DFT results

Formula, Space group, Method, Result
rhombohedral Na2AgTlCl6, "R3, No. 146", GAM, "volume of the unit cell (hexagonal axes, Z = 3) 806.0 Å³; volume per atom 26.87 Å³"
rhombohedral Sn4P7N, "R3, No. 146", r2SCAN, "volume of the unit cell (hexagonal axes, Z = 3) 713.4 Å³"
triclinic C12H12Cl12, "P-1, No. 2", rVV10, volume of the unit cell (Z = 1) 491.4 Å³; volume per atom 13.65 Å³
rhombohedral GdTlSe2, "R-3m, No. 166", PBEsol, "volume of the unit cell (hexagonal axes, 12 atoms) 339.5 Å³; volume per atom 28.29 Å³"
triclinic CuMn3Cr2(PO4)6, "P1, No. 1", r2SCAN+U, volume of the unit cell 416.9 Å³; number of atoms in the cell 36
trigonal SrZn2Sb2, "P-3m1, No. 164", PET-OMat-S (machine-learned potential), volume of the unit cell (Z = 1) 139.8 Å³; volume per atom 27.95 Å³
hexagonal Cs6AgAuSe2, "P-6m2, No. 187", HSE06, volume of the unit cell 611.0 Å³; number of formula units Z 1; volume per atom 61.10 Å³
monoclinic KScBr4, "C2/c, No. 15", r2SCAN, volume of the unit cell 831.8 Å³; number of atoms in the cell 24
Ta4Ni3, P6/mmm, EAM (force field), volume of the unit cell 103.1 Å³; number of formula units Z 1
orthopyroxene zinc metasilicate, -, r2SCANh, volume of the unit cell 880.8 Å³; number of atoms in the cell 80
tetragonal Na3TbTl4, "I-4m2, No. 119", r2SCAN, volume of the unit cell 418.6 Å³; number of formula units Z 2
hexagonal NbMo3Se8, "P-6m2, No. 187", HSE06+D3(BJ), volume of the unit cell (Z = 1) 230.2 Å³; volume per atom 19.19 Å³
trigonal ordered SnS1.5Se0.5, "P3m1, No. 156", PBE+D3(BJ), volume of the unit cell (6 atoms) 132.9 Å³
Rb4Mg3VF12, Im-3m, r2SCAN+U, volume of the unit cell (40 atoms) 547.6 Å³
tetragonal La2RhPdB2N2, "P-4m2, No. 115", PET-OMat-S (machine-learned potential), volume of the unit cell 114.8 Å³; number of atoms in the cell 8
perovskite lanthanum lutetium oxide, -, PBEsol, volume of the unit cell 288.6 Å³; number of formula units Z 4
TaNb2N5, Cmc21, r2SCAN, volume of the unit cell 410.3 Å³; number of formula units Z 4
Mn3Fe2CoAs3, Amm2, PBE, volume of the unit cell 233.5 Å³; number of formula units Z 2
rhombohedral bismuth, -, PET-MAD-S 1.6 (machine-learned potential), "volume of the unit cell (hexagonal axes, 6 atoms) 220.8 Å³"
hexagonal RbAgSe, "P63/mmc, No. 194", SCAN, volume of the unit cell (6 atoms) 176.8 Å³; volume per atom 29.46 Å³
Ta3W2V, P4/mmm, r2SCAN, volume of the unit cell (6 atoms) 98.80 Å³
trigonal Ga2AsSb, "P3m1, No. 156", SevenNet-l3i5 (machine-learned potential), volume of the unit cell 426.2 Å³; number of formula units Z 4
Y5SiS4, I4/m, r2SCAN, volume of the unit cell (20 atoms) 440.2 Å³; volume per atom 22.01 Å³
SiB3, Cmmm, r2SCAN, volume of the unit cell 324.8 Å³; number of atoms in the cell 32